tetragonal F1 Ga1 Mo1 O4 in P4/nmm, external pressure of 12 GPa | SevenNet-0 (machine-learned potential) | lowest Γ-point phonon frequency excluding acoustic modes (imaginary reported as negative): -145.3 cm-1
tetragonal intermetallic Co4NiIn5 in P4/mmm | r²SCAN | bulk elastic modulus: 114 GPa
alpha-Zr5Si4 | r²SCAN | transition temperature Tc calculated with μ* set to 0.10: 0.53 K | transition temperature Tc calculated with μ* set to 0.16: 0.00 K
CuInTeS in I212121 | r2SCAN+rVV10 | r2SCAN-BTE phonon thermal conductivity at 300 K, maximised over all directions: 6.07 W/(m·K)
Mg6IrAu5 in Cmmm | r²SCAN | stiffness coefficient c44: 58.5 GPa | stiffness coefficient c55: 61.3 GPa | stiffness coefficient c66: 3.9 GPa
high-temperature monoclinic CrI3, temperature: 600 K | r2SCAN+U+rVV10 | median mean free path (MFP) of heat-conducting phonons: 13 nm | median group velocity of heat-carrying phonons: 1.5 km/s | κ-weighted median phonon relaxation time: 7.9 ps
Mn3Cr2V(PO4)6 in P1 | r2SCAN+U | stiffness coefficient c11: 194 GPa | stiffness coefficient c12: 106 GPa | stiffness coefficient c13: 111 GPa | stiffness coefficient c22: 226 GPa | stiffness coefficient c23: 110 GPa | stiffness coefficient c33: 227 GPa
Hf6CuAs2 in P-62m, (10-10) surface, 12.7 Å film | r²SCAN | γ_surf: 1.8 J/m2
NiW4S8 in R3m | r²SCAN | lowest formation energy of an AB + BA antisite defect pair: 6.00 eV
triclinic barium lanthanum fluoride (Ba4La3F17) in P1 | r²SCAN | E_hull: 0.0 meV/atom | atomization energy per atom: 5.81 eV per atom | ρ_calc: 5.45 g/cm³
X2-Y2SiO5, p-type carriers | HSE06 + SOC | (PF/τ)_max (300 K): 12 ×10¹⁰ W/(m K² s) | (PF/τ)_max (600 K): 13 ×10¹⁰ W/(m K² s)
pyrochlore Lu2Ti2O7 in Fd-3m | r²SCAN | formation energy from the elements: -3.6 eV per atom
tetragonal cobalt aluminum carbide (Co8Al3C) in P422, with the lattice vectors of W8Al3C | PET-OMat-S (machine-learned potential) | lowest Γ-point phonon frequency excluding acoustic modes (imaginary reported as negative): -241.7 cm-1
Zr4ZnSnC2 in P-6m2 | HSE06 (remark: doubtful: it includes the strain energy of another functional's geometry) | formation energy from the elements: -0.8 eV per atom
W2O5 in P2/m | r2SCAN+U | d ln μ/d ln V of the magnetic moment μ: 0.80 | modulus of hydrostatic compression: 207 GPa
RaZn(CO3)F2 in P63/m | r²SCAN | electron DOS mass mde: 0.49 mₑ | effective density of states in the conduction band at 300 K: 8.7e+18 per cm³ | ΔE to next CB: 0.59 eV | effective hole mass: 36 mₑ | effective hole mass for density of states calculations: 31 mₑ | effective density of states in the valence band at 300 K: 4.4e+21 per cm³
La2OSeF2 in R-3m | r²SCAN | mean onsite force constant of the lanthanum atoms: 173 N/m | mean onsite force constant of the oxygen atoms: 109 N/m | mean onsite force constant of the selenium atoms: 88 N/m | mean onsite force constant of the fluorine atoms: 93 N/m
filled skutterudite CePt4Ge12 | r²SCAN | d ln μ/d ln V of the magnetic moment μ: 0.70 | modulus of hydrostatic compression: 117 GPa
KCe2CuSe4 in Cmcm | r2SCAN+rVV10 | calculated minimum direct band gap: 0.51 eV
orthorhombic magnesium scandium hafnium sulfide (MgScHfS4) in Imma | r²SCAN (remark: metallic, and in good metals electrons carry most of the heat) | ratio of bulk to shear moduli (K/G): 3.01 | longitudinal wave velocity: 5.32 km/s | transverse sound velocity: 2.55 km/s | mean sound velocity vm: 2.87 km/s | Debye temperature (ΘD): 308 K | κL,min: 0.75 W/(m·K)
rhombohedral intermetallic BaIrNiCu in R3m | r²SCAN | lowest Γ-point phonon frequency excluding acoustic modes (imaginary reported as negative): 47.85 cm-1
monoclinic yttrium scandium aluminum oxide (Y2ScAlO6) in C2/m | SevenNet-0 (machine-learned potential) | formation energy from the elements: -3.4 eV per atom
Hg2CdZnS4 in I-42m, holes | r2SCAN + SOC (remark: The undoped crystal's own electrons and holes change the coefficient by 10 μV/K or more up to 10¹⁸ per cm³ at 900 K, and the second set's often at heavier doping and lower temperature too. Those values hang on the gap, and on giving electrons and holes the same relaxation time. r2SCAN usually makes a gap too narrow. HSE06 gives these bands a gap of 1.38 eV) | S (900 K, doping 1e+18 cm⁻³): 284 μV/K | S (900 K, doping 1e+19 cm⁻³): 521 μV/K | S (900 K, doping 1e+20 cm⁻³): 333 μV/K | S (900 K, doping 1e+21 cm⁻³): 156 μV/K
monoclinic As1 Ba1 Na1 S3 in P21/c | r2SCAN+rVV10 | average Na Bader charge: 0.86 e | average Ba Bader charge: 1.50 e | average As Bader charge: 0.79 e | average S Bader charge: -1.05 e
tetragonal Cd1 Hg1 Si2 Te8 Tl4 in P-42m | SCAN | harmonic average of the effective mass of holes over crystal directions: 0.584 mₑ | optical transition energy (median): 3.490 eV
Sn2ZrS3Te3 in P3m1 | rVV10 | mean atomic volume: 28 Å3/atom
RaAg2SiS4 in I222 | r²SCAN | mean Ag Bader volume: 22.0 Å³ | mean Ra Bader volume: 30.0 Å³ | mean Si Bader volume: 5.8 Å³ | mean S Bader volume: 28.4 Å³
CsPdBr3 in C2/m, +4.5% biaxial strain in the (100) plane | HSE06 | calculated energy gap: 2.6 eV
hafnium zirconium oxide (HfZrO4) in Pc, substitutional W impurity at the Hf site paired with a substitutional F impurity at the O site, alloy with ordered site occupancy | HSE06 (remark: some electrons of F_O–W_Hf(-2) may be the host's own) | (1-/2-) CTL above the VBM: 4.90 eV | (1-/2-) CTL below the CBM: 0.68 eV
tetragonal aluminum titanium niobium oxide (AlTiNbO6) in P42nm | r²SCAN | hole effective mass mh* in the (001) plane: 1.7 mₑ | mh* along c: 2.4 mₑ
monoclinic calcium silver bismuth telluride (CaAgBiTe3) in P21/m | r²SCAN | r2SCAN band gap without spin-orbit coupling: 1.18 eV
Tl2UCl6 in C2/m | r2SCAN+U | formation energy from the elements: -1.7 eV per atom